[r2SCAN+U] Cs3MnO3 (P-1), at a temperature of 300 K: lattice thermal conductivity (a) = 0.90 W/(m K), lattice thermal conductivity (b) = 0.77 W/(m K), lattice thermal conductivity (c) = 0.81 W/(m K)
[DFT-r2SCAN] IrGaSn2 (Cmce): density = 9.96 g/cm³, energy above competing phases = 85 meV/atom, cohesive energy = 4.34 eV/atom, states at Fermi level = 0.30 per eV per atom
[r2SCAN shifted to the HSE06 gap] Ag2Al2Se3S (C2): refractive index at long wavelengths = 2.39, electronic permittivity = 5.71, refractive index at 589 nm = 2.53, birefringence at long wavelengths = 0.067, birefringence at 589 nm = 0.067, onset of direct absorption at 1 per μm = 2.69 eV
[DFT-PBEsol] Ba2LaBiO6 (Fm-3m): lowest optical phonon at the zone centre (negative if imaginary) = -149.0 cm⁻¹, mean electronic relative permittivity = 4.894, long-wavelength refractive index (mean over directions) = 2.212, birefringence (extraordinary less ordinary index) = 0.000
[DD-RSH-CAM] ordered Cd0.25Zn0.75Te (P-43m), tellurium-on-cadmium antisite (remark: further charges may be stable): transition level above valence band (+2/+1) = 0.40 eV, transition level below conduction band (+2/+1) = 2.09 eV, transition level above valence band (+1/0) = 0.66 eV, transition level below conduction band (+1/0) = 1.83 eV, transition level above valence band (0/-2) = 1.70 eV, transition level below conduction band (0/-2) = 0.79 eV
[vdW-DF2] In4AlP3Bi2 (I-4m2): shear modulus (Hill average) = 17.25 GPa, Young's modulus (Hill average) = 44.66 GPa, elastic constant C11 = 59.25 GPa, elastic constant C12 = 23.81 GPa, elastic constant C13 = 27.22 GPa, elastic constant C33 = 50.85 GPa
[r2SCAN+rVV10] LaBiOSe2 (P4/nmm): electron mass (in the ab plane) = 0.13 m_e, electron mass (along c) = 7.8 m_e
[r2SCAN with HSE06's shift] a-AgGeTe (atomic ratio Ag:Ge:Te = 9:24:67) (remark: a learned potential made the glass): refractive index at 1550 nm = 5.017